Calculated properties

Formula & Symmetry & System & Theory & Remark & Result \\
\hline
NaLa(SO$_4$)$_2$·H$_2$O & P3$_1$21 & - & r2SCAN shifted to the HSE06 gap & - & direct absorption onset at α = 1 μm⁻¹ 7.76 eV; theoretical absorption edge offset above E$_g$ 0.02 eV; direct absorption onset at α = 10 μm⁻¹ 7.87 eV; α$_{direct}$ at λ = 589 nm 0.00 per μm; ideal solar cell efficiency for a 0.5 μm thick absorber with direct absorption only 0.0 % \\
Sr$_2$MgRhO$_6$ & I4/m & - & r2SCAN shifted to the HSE06 gap & - & static refractive index n(0) 2.96; electronic part of the relative permittivity (ε$_{el}$) 8.76; n(589 nm) 2.16; static electronic birefringence 0.053; birefringence at a wavelength of 589 nm 0.592; direct absorption onset at α = 1 μm⁻¹ 1.34 eV \\
potassium metaplumbate (K$_2$PbO$_3$) & P6$_3$/mcm & - & r2SCAN & - & Pb–O nearest-neighbor distance 2.24 Å; K–O nearest-neighbor distance 2.60 Å \\
CrNi$_8$Ir$_2$ & C2/m & - & r2SCAN & - & Cr 3d PDOS per atom integrated over occupied states 5.0; centre of gravity of the occupied Cr 3d states with respect to the Fermi energy -2.57 eV; Ni 3d PDOS per atom integrated over occupied states 8.8; centre of gravity of the occupied Ni 3d states with respect to the Fermi energy -2.16 eV; Ir 5d PDOS per atom integrated over occupied states 8.0; centre of gravity of the occupied Ir 5d states with respect to the Fermi energy -3.80 eV \\
cotunnite hafnium(IV) oxide & - & substitutional C on the O site ($\mathrm{C_{O}}$), 4c position, (x, y, z) = (0.48, 0.25, 0.84) & HSE06 & further charges may be stable & trap level E$_t$ − E$_v$ (1-/2-) 3.16 eV; trap depth E$_c$ − E$_t$ (1-/2-) 1.82 eV \\
bct In(101) covered by rhombohedral PdCoO$_2$(0001) & - & - & r2SCAN+rVV10 & - & interfacial work of separation 3.67 J/m²; closest atomic contact across the interface 2.51 Å; work function of PdCoO$_2$ minus that of In 0.425 eV \\
K$_2$NaPuF$_6$ & P2$_1$/c & - & r2SCAN+U & - & magnetic polarization J 0.34 T \\
ScIn(AsO$_4$)$_2$ & I-4m2 & - & r2SCAN & - & shear modulus 68.8 GPa; Young modulus 180 GPa; Poisson's ratio 0.31; mass density 5.13 g cm⁻³; B 151 GPa; universal elastic anisotropy (A$_U$) 1.1 \\
full-Heusler Fe$_2$MnSi & - & - & r2SCAN & - & mean atoms-in-molecules (AIM) charge on Fe -0.27 e; mean atoms-in-molecules (AIM) charge on Mn 0.54 e; mean atoms-in-molecules (AIM) charge on Si -0.01 e \\
TiMn$_3$Ir$_2$Al$_2$ & P-4m2 & - & r2SCAN & - & average Bader volume per Ti atom 9.3 Å³; average Bader volume per Mn atom 12.3 Å³; average Bader volume per Ir atom 26.6 Å³; average Bader volume per Al atom 6.7 Å³ \\
SrB2S4 & R-3 & - & r2SCAN & - & shear modulus 10.7 GPa; Young modulus 28.7 GPa; Poisson's ratio 0.34; mass density 2.49 g cm⁻³; B 24.0 GPa; universal elastic anisotropy (A$_U$) 5.0 \\
ZrVBr$_6$ & P-31m & - & r2SCAN+U+rVV10 & - & magnetization M 0.0 μB/atom \\
Fe$_7$Si$_3$O$_{10}$(OH)$_8$ & P1 & - & r2SCAN+U+rVV10 & - & atomic volume 10 Å^3/atom \\
C$_{11}$H$_{10}$O$_2$ & P-1 & - & HSE06 & - & theoretical E$_g$ 3.6 eV \\
Si$_2$H$_6$Zn & P2$_1$/c & - & LDA & - & theoretical E$_g$ 2.3 eV \\
BaZn$_2$(PO$_4$)$_2$ & P2$_1$/c & substitutional N on the O site ($\mathrm{N_{O}}$), 4e site (0.23, 0.08, 0.8) & r2SCAN with HSE06 band edges & - & 0–0 transition energy for electron capture starting from charge state 0 3.22 eV; E$_{rel}$ (e⁻ capture at q = 0) 1.38 eV; mean phonon energy of the q → q − 1 electron-capture transition with q = 0 75 meV; PL band maximum ħω_max for radiative capture of a CBM electron in charge state 0 1.84 eV; PL FWHM (300 K, electron capture, initial charge 0) 0.80 eV \\